r2SCAN+rVV10 gives C8H12NNaO10 [P-1] an elastic tensor component C24 of -0.4 GPa, an elastic tensor component C25 of 0.3 GPa, an elastic tensor component C26 of -3.9 GPa, an elastic tensor component C34 of 5.3 GPa, an elastic tensor component C35 of -0.3 GPa and an elastic tensor component C36 of -0.9 GPa.

MACE-MPA-0 (machine-learned potential) gives TiCdCu2S2Te2 [Fmm2] (pressure: 2 GPa) a lowest optical-branch frequency at the BZ center (negative for an imaginary mode) of 43.89 cm⁻¹.

LDA predicts that TlHg2La [Fm-3m] has a Poisson's ratio (Voigt–Reuss–Hill average) of 0.403, a polycrystalline longitudinal sound velocity of 2.639 km s⁻¹, a polycrystalline shear wave velocity of 1.065 km s⁻¹ and a θ_D from elastic constants of 122.8 K.

r2SCAN gives NaPaO3 [R3c] a self-trapped hole level depth of 0.87 eV and a stabilisation energy of the self-trapped hole relative to the delocalised hole of 0.11 eV.

HSE06+D3 predicts that a nanosheet of Bi2SrO4 [R-3m] (1 monolayer) has a cleavage energy of 0.20 J m⁻².

PBEsol gives CuLaSe3 [R-3c] a near-Fermi-level density of states (DOS, window half-width ≈ 0.4 eV) of 0.395 states/eV per atom.

r2SCAN predicts that B1 InN has a root-mean-square displacement of In along one axis at 0 K of 0.032 angstrom and a root-mean-square displacement of N along one axis at 0 K of 0.057 angstrom.

r2SCAN predicts that Hf3GaCN [P-3m1] has an average Hf Bader charge of 1.77 e, an average Ga Bader charge of -1.12 e, an average C Bader charge of -2.17 e and an average N Bader charge of -2.01 e.

r2SCAN predicts that the Ti2GeN (11-20) surface [R-3m] (slab thickness = 4.5 Å) has a calculated energy band gap of 0.00 eV.

r2SCAN predicts that In3PdSr2 [Cm] has an average Sr Bader charge of 1.35 e, an average Pd Bader charge of -1.13 e and an average In Bader charge of -0.52 e.

r2SCAN predicts that IrCs2F6 [P-3m1] has an E_f of -2.45 eV per atom.

Boltzmann equation in r2SCAN predicts that CuLaBaSe3 [Pnma] has a relative coherence contribution to the lattice thermal conductivity at 300 K (BTE, r2SCAN) of 14.05 %, a ratio of maximum to minimum directional lattice thermal conductivity at 300 K from the Boltzmann transport equation with the r2SCAN functional of 2.08, a lattice thermal conductivity along the least conductive direction at 300 K (BTE, r2SCAN) of 0.86 W/m-K, an average phonon linewidth-to-frequency ratio at 300 K from the Boltzmann transport equation with r2SCAN of 5.33 % and an average lattice thermal conductivity at 300 K (r2SCAN) of 1.23 W/m-K.

r2SCAN with HSE06 band edges predicts that N at the O position (NO) in La2Si2O7 [C2/m] (2c position, (x, y, z) = (0, 0, 0.5), growth chemical potentials minimizing the defect's E_form) has an energy of defect formation with the Fermi level at the gap centre of 1.45 eV.

r2SCAN+rVV10 with HSE06 band edges gives BaZrO3(110) on AlWO4(20-1) a VBO (BaZrO3 relative to AlWO4) of -0.17 eV and a CBO (BaZrO3 relative to AlWO4) of 2.18 eV.

r2SCAN + SOC predicts that AuNi2CoN [P4/mmm] has an orbital moment of N for a-axis magnetisation of 0.004 Bohr magnetons.

HSE06 predicts that Cl on O's site next to Si on Ga's site in beta-Ga2O3 [C2/m] has a pairing energy (positive = bound) for Fermi level at the host's own trapped hole's level of -1.16 eV, a pairing energy (positive = bound) for E_F at midgap of -1.16 eV, a pairing energy (positive = bound) for E_F at the CBM of -1.16 eV and a pairing energy (positive = bound) for neutral pair from neutral constituents of -1.16 eV.

r2SCAN predicts that YLiSiO4 [P21/c] has a distance to the convex hull of 0.0 meV/atom, a cohesive energy E_c of 6.37 eV per atom and a mass per unit volume of 3.76 g cm⁻³.

r2SCAN predicts that CaC2-III [C2/m] has a distance to the convex hull of 90 meV/atom, a cohesive energy E_c of 5.91 eV per atom and a mass per unit volume of 2.20 g cm⁻³. Experimentally, CaC2 (C2/m) has a density of 2.17 g/cm³ (III, X-ray density).

r2SCAN predicts that Rb2ZrI6O18 [R-3] has a B/G of 1.24, a longitudinal sound velocity of 3.37 km s⁻¹, a transverse speed of sound of 2.10 km s⁻¹, an average elastic wave velocity v_m of 2.31 km s⁻¹, a θ_D of 269 K and a κ_L,min of 0.64 W/m-K.

r2SCAN predicts that Zn5Cu2Pt [I4/mmm] has a shear elastic modulus of 35.4 GPa, a Young's modulus of 98.1 GPa, a Poisson's ratio σ of 0.38, a mass per unit volume of 10.2 g cm⁻³, a bulk modulus (K) of 141 GPa and a universal elastic anisotropy index of 12.

HSE06 gives TiP [Fm-3m] (cell parameters taken from AlP) (remark: without LO-TO splitting) a top zone-centre optical mode of 316 cm⁻¹.

GW (G₀W₀@r2SCAN) predicts that Mn3Sr2O8 [C2/m] has a calculated direct gap E_g^dir of 3.16 eV, a calculated band gap in the presence of spin-orbit coupling of 3.10 eV, a QP renormalization factor Z_VBM of 0.70 and a QP weight at the CBM of 0.70.

r2SCAN+rVV10 shifted to the HSE06 gap predicts that ZnFr2S2 [Ibam] has a threshold energy for direct absorption of 1 per micrometer of 3.34 eV, a calculated absorption edge offset above E_g of 0.16 eV, a threshold energy for direct absorption of 10 per micrometer of 4.34 eV, a linear absorption coefficient (direct transitions, 589 nm) of 0.00 per μm and a photovoltaic efficiency limit of a 0.5 μm film from direct optical transitions of 1.9 %.

r2SCAN+U gives CuLaCsF6 [Imma] a volume per atom of 17.6 Å³/atom.